Simulation summary

SrThNb2O8 (I-4) by DFT (r2SCAN) => Th 6d PDOS per atom integrated over occupied states 1.3, occupied Th 6d band center relative to the valence band maximum -2.96 eV, Th 5f PDOS per atom integrated over occupied states 0.6, occupied Th 5f band center relative to the valence band maximum -1.83 eV, Nb 4d PDOS per atom integrated over occupied states 2.6, occupied Nb 4d band center relative to the valence band maximum -3.08 eV
indium chromium telluride (In2CrTe6) (P1) by r²SCAN+rVV10 => calculated density 5.89 g/cm3, decomposition energy ΔE_d (compound minus competing phases) 46 meV per atom, cohesive energy 2.99 eV/atom